{"compound": "Gd2Ir7", "space_group": "R-3m, No. 166", "method": "r2SCAN meta-GGA", "highest magnetic moment on any atom [μB]": 7.05, "saturation magnetisation μ_0M_s [T]": 1.02, "abs(P(EF)) [%]": 2, "energy of the lowest non-ferromagnetic order relative to the ferromagnetic state [meV per magnetic atom]": 2}
{"compound": "Na3NbS4", "space_group": "I-43m", "method": "r2SCAN meta-GGA", "calculated Kane parameter Ep for the transition across the lowest direct bandgap [eV]": 1.41}
{"compound": "Ba3SrSn3Si", "space_group": "C2/m, No. 12", "method": "r2SCAN meta-GGA", "total magnetic moment per atom [μB per atom]": 0.00}
{"compound": "SiBO3F", "space_group": "P2_1, No. 4", "method": "r²SCAN+rVV10", "total magnetic moment per atom [μB per atom]": 0.00}
{"compound": "zinc-blende ZnS", "system": "(001) biaxial strain, ε = +0.8%", "method": "DFT (PBEsol)", "density [g cm⁻³]": 4.199, "mean nearest-neighbour (NN) spacing [Å]": 2.322, "d_min(S–first shell) [Å]": 2.322, "maximum first-shell bond length around sulfur [Å]": 2.322, "expt.": "unstrained ZnS (sphalerite, F-43m): density 4 g/cm³ (specific gravity)"}
{"compound": "Fe(OH)Cl2·H2O", "space_group": "P1, No. 1", "method": "r²SCAN+rVV10", "E_hull (compound itself excluded from the hull) [meV/atom]": 21}
{"compound": "Tl2IBr", "space_group": "I4_1/amd, No. 141", "method": "r2SCAN meta-GGA", "formation enthalpy [eV atom⁻¹]": -0.85}
{"compound": "CuAuBr4", "space_group": "I-4", "system": "element: Br", "method": "r²SCAN+rVV10 with spin-orbit coupling", "Vzz(Br) [10²¹ V/m²]": 50.41, "ηQ(Br)": 0.61, "quadrupole coupling constant (QCC) of bromine-79 [MHz]": 376.3, "pure quadrupole resonance frequency of Br-79 [MHz]": 199.6}